Crystal & Space group & Method & Result \\
\hline
C6H4MoN6O8Zn2 & I-42m, no. 121 & r2SCAN + spin-orbit coupling & valence spin splitting 0.00 meV; conduction spin splitting 0.00 meV \\
BeSnCl4 & Pmn2_1, no. 31 & r2SCAN + spin-orbit coupling & valence spin splitting 17 meV; conduction spin splitting 66 meV; conduction spin splitting coefficient α 0.38 eV Å \\
LiMgAlH6 & P321, no. 150 & r2SCAN + spin-orbit coupling & valence spin splitting 0.00 meV; conduction spin splitting 0.00 meV \\
K2TlIrBr6 & R-3 & r2SCAN + spin-orbit coupling & valence spin splitting 0.00 meV; valence spin splitting coefficient α 0.00 eV Å; conduction spin splitting 0.00 meV; conduction spin splitting coefficient α 0.00 eV Å \\
RbAgCdS2 & Cmme, no. 67 & r2SCAN + spin-orbit coupling & valence spin splitting 0.00 meV; valence spin splitting coefficient α 0.00 eV Å; conduction spin splitting 0.00 meV; conduction spin splitting coefficient α 0.00 eV Å \\
LaSbO3 & R3m, no. 160 & r2SCAN + spin-orbit coupling & valence spin splitting 17 meV; conduction spin splitting 0.00 meV; conduction spin splitting coefficient α 0.13 eV Å \\
Cs2K3TlF6 & C2/m, no. 12 & r2SCAN + spin-orbit coupling & valence spin splitting 0.00 meV; valence spin splitting coefficient α 0.00 eV Å; conduction spin splitting 0.00 meV; conduction spin splitting coefficient α 0.00 eV Å \\
Li2RaP2 & I4/mmm & r2SCAN + spin-orbit coupling & valence spin splitting 0.00 meV; valence spin splitting coefficient α 0.00 eV Å; conduction spin splitting 0.00 meV; conduction spin splitting coefficient α 0.00 eV Å \\
Na3Ga3GeO8 & R-3m, no. 166 & r2SCAN + spin-orbit coupling & valence spin splitting 0.00 meV; valence spin splitting coefficient α 0.00 eV Å; conduction spin splitting 0.00 meV; conduction spin splitting coefficient α 0.00 eV Å \\
KZn(HPO4)(H2PO4)·H2O & P-1, no. 2 & r2SCAN + spin-orbit coupling & valence spin splitting 0.00 meV; valence spin splitting coefficient α 0.00 eV Å; conduction spin splitting 0.00 meV; conduction spin splitting coefficient α 0.00 eV Å \\
LaSiTe3 & P21/c & r2SCAN + spin-orbit coupling & valence spin splitting 0.00 meV; valence spin splitting coefficient α 0.00 eV Å; conduction spin splitting 0.00 meV; conduction spin splitting coefficient α 0.00 eV Å \\
Li7AsN4 & P4_2/nmc, no. 137 & r2SCAN + spin-orbit coupling & valence spin splitting 0.00 meV; valence spin splitting coefficient α 0.00 eV Å; conduction spin splitting 0.00 meV; conduction spin splitting coefficient α 0.00 eV Å \\